DFT results

compound & space group & case & theory & remark & result \\
\hline
Sm(SeO₃)Cl & Pnma & native oxygen interstitial (Oᵢ) & r2SCAN with HSE06 band edges & further charges may be stable; 4f levels left out & ε(0/-1) − Ev 2.97 eV; Ec − ε(0/-1) 3.07 eV \\
Ca₄ScIn₅ & P4/mmm & - & r2SCAN & - & per-atom electron population of the occupied Sc(3d) states 1.8; centroid of the occupied Sc 3d PDOS (EF = 0) -1.61 eV; per-atom electron population of the occupied In(5s) states 1.5; centroid of the occupied In 5s PDOS (EF = 0) -5.42 eV; per-atom electron population of the occupied In(5p) states 2.7; centroid of the occupied In 5p PDOS (EF = 0) -1.81 eV \\
Ni₇UO₂(BO₄)₂(BO₃)₂ & Pnnm & - & r2SCAN+U & - & c-axis hole mass mh,c 5.7 m₀; a-axis hole mass mh,a 6.5 m₀ \\
Ag₆ZnSb & P-1 & - & r2SCAN & - & density of states at the Fermi level with spin-orbit coupling 0.25 per eV per atom \\
Cu2Mg(PO4)2 & P1 & at 600 K & r2SCAN & - & lattice thermal conductivity κL of an individual 100 nm crystallite along the a axis 2.8 W/(m K); lattice thermal conductivity κL of an individual 100 nm crystallite along the b axis 2.0 W/(m K); single-grain lattice thermal conductivity κl (c axis, 100 nm grain) 2.5 W/(m K) \\
Ta₃SBr₇ & Cm & holes & r2SCAN with spin–orbit coupling & The undoped crystal's own electrons and holes change the coefficient by 10 μV/K or more up to 10¹⁸ per cm³ at 600 K and up to 10¹⁹ at 900 K, and the second set's often at heavier doping and lower temperature too. Those values, of which some even have their sign reversed, hang on the gap, and on giving electrons and holes the same relaxation time. r2SCAN usually makes a gap too narrow. HSE06 gives these bands a gap of 1.58 eV; The holes are so heavy that they may hop rather than move in bands, which the calculation assumes & highest power factor normalised by the relaxation time at 300 K 8.2 ×10¹⁰ W/(m K² s); highest power factor normalised by the relaxation time at 600 K 6.4 ×10¹⁰ W/(m K² s); highest power factor normalised by the relaxation time at 900 K 5.1 ×10¹⁰ W/(m K² s) \\
MgTa2O6 & Pbcn & Cl on O's site, site 8d at 0.08 0.12 0.59, in the growth that favours it most & r2SCAN with HSE06 band edges & further charges may be stable & energy of formation for net charge +1 with the electron chemical potential at the VBM -2.11 eV; energy of formation for net charge 0 with the electron chemical potential at the VBM 2.12 eV; energy of formation for net charge -1 with the electron chemical potential at the VBM 7.07 eV \\
Ge5O(AsO4)6 & R-3c & - & r2SCAN+rVV10 & - & volume 14 Å^3/atom \\
BiSc8S4 & I4/m & - & r2SCAN & - & ρλ product along the least favorable axis 55.8 ×10⁻¹⁶ Ω m² \\
Y3Pd4Ga4 & Immm & - & r2SCAN & - & elastic stiffness C44 11.3 GPa; elastic stiffness C55 4.1 GPa; elastic stiffness C66 65.6 GPa \\
amorphous Hf oxynitride with 31% N & - & - & r2SCAN+rVV10 & a learned potential made the glass; this method failed its lab check; its conductivities tend to be low & κAF at 100 K 0.416 W/(m K); κAF at 150 K 0.564 W/(m K); κAF at 200 K 0.680 W/(m K); κAF at 250 K 0.767 W/(m K); κAF at 400 K 0.909 W/(m K); κAF at 500 K 0.954 W/(m K) \\
BaB4O7 & Pmn21 & - & r2SCAN & - & frequency of the highest polar LO mode 1346 cm^-1 \\
cubic Laves phase CaPd₂ & - & - & r2SCAN & - & electric field gradient Vzz at Ca 0.00 ×10²¹ V/m² \\
Ba4Ga & I4/m & - & PET-OMAD-S (machine-learned potential) & - & bulk elastic modulus 11 GPa \\
AgCuNi₂F₈ & Cmmm & - & r2SCAN+U & has imaginary modes; without LO-TO splitting & highest Γ-point phonon frequency 498 cm^-1 \\
ScZrMo₄ & F-43m & isolated Cu impurity & r2SCAN & it replaces Mo; with a chemical potential of 0.0 eV for the replaced atom & solution energy relative to the elemental solute 0.47 eV \\